First-principles data

V-W compound V$_{2}$W (space group C2/m, monoclinic)
functional: MACE-MPA-0 (machine-learned potential)
unit cell volume: 87.52 Å³
number of formula units Z: 2

ordered InSBr$_{0.5}$I$_{0.5}$ (space group Pmm2, orthorhombic)
functional: rVV10
unit cell volume: 174.6 Å³
number of atoms in the cell: 6

cesium copper tribromide (space group I4/mcm, tetragonal)
functional: r2SCAN+rVV10
unit cell volume (Z = 4): 589.6 Å³
volume per atom: 29.48 Å³

CeTi$_{2}$O$_{6}$ (cerium titanium oxide) (space group P$\bar{3}$1m, trigonal)
functional: SevenNet-l3i5 (machine-learned potential)
unit cell volume: 111.4 Å³
number of atoms in the cell: 9
volume per atom: 12.38 Å³